[r²SCAN] Ba₈Pd₂In (space group C2/m): mean Bader atomic volume of barium = 39.7 Å³, mean Bader atomic volume of palladium = 46.5 Å³, mean Bader atomic volume of indium = 68.4 Å³
[r2SCAN+U] Mn4O7F (space group Pc): mean Bader atomic volume of manganese = 6.9 Å³, mean Bader atomic volume of oxygen = 11.0 Å³, mean Bader atomic volume of fluorine = 10.4 Å³
[r²SCAN] YRhB₄ (space group Pbam): mean Bader atomic volume of yttrium = 12.5 Å³, mean Bader atomic volume of rhodium = 14.4 Å³, mean Bader atomic volume of boron = 8.6 Å³
[r²SCAN] MgCu₂Si (space group Cmcm): mean Bader atomic volume of magnesium = 6.0 Å³, mean Bader atomic volume of copper = 16.6 Å³, mean Bader atomic volume of silicon = 18.3 Å³
[r²SCAN] CuMnIn₄S₈ (space group R3m): mean Bader atomic volume of copper = 15.1 Å³, mean Bader atomic volume of manganese = 10.8 Å³, mean Bader atomic volume of indium = 15.9 Å³, mean Bader atomic volume of sulfur = 26.2 Å³
[r²SCAN] ordered Ti₂Ga₀.₅Al₂.₅ (space group P4/m): mean Bader atomic volume of titanium = 12.5 Å³, mean Bader atomic volume of gallium = 21.1 Å³, mean Bader atomic volume of aluminum = 17.3 Å³
[r²SCAN] MoRh₆Pt₂ (space group C2/m): mean Bader atomic volume of molybdenum = 12.2 Å³, mean Bader atomic volume of rhodium = 13.9 Å³, mean Bader atomic volume of platinum = 16.0 Å³
[r2SCAN+U+rVV10] Tl₆Fe₃Br₁₄ (space group P1): mean Bader atomic volume of thallium = 31.4 Å³, mean Bader atomic volume of iron = 12.3 Å³, mean Bader atomic volume of bromine = 37.2 Å³
[r2SCAN+rVV10] Zn₂(O₂)F₄ (space group C2/m): mean Bader atomic volume of zinc = 8.9 Å³, mean Bader atomic volume of oxygen = 15.6 Å³, mean Bader atomic volume of fluorine = 14.2 Å³
[r²SCAN] ScCo₄Zn (space group F-43m): mean Bader atomic volume of scandium = 10.2 Å³, mean Bader atomic volume of cobalt = 13.3 Å³, mean Bader atomic volume of zinc = 13.8 Å³
[r²SCAN] Ca2Rh3Bi (space group R-3m): mean Bader atomic volume of calcium = 13.6 Å³, mean Bader atomic volume of rhodium = 22.5 Å³, mean Bader atomic volume of bismuth = 24.0 Å³
[r²SCAN] Ti₅Mn₄Au (space group P4/mmm): mean Bader atomic volume of titanium = 10.4 Å³, mean Bader atomic volume of manganese = 17.0 Å³, mean Bader atomic volume of gold = 22.4 Å³